Computed values

formula  symmetry  functional  remark  E_f [eV atom⁻¹]
trigonal In2Au2Cu  P-3m1, trigonal  GGA-PBEsol  -  -0.1
orthorhombic La2SeS2  Pnma, orthorhombic  r²SCAN  -  -2.5
rhombohedral V7Fe8O24  R3, rhombohedral  r2SCAN+U  -  -2.1
rhombohedral SnFeBiSrO6  R3, rhombohedral  r²SCAN  not the ground state  -1.9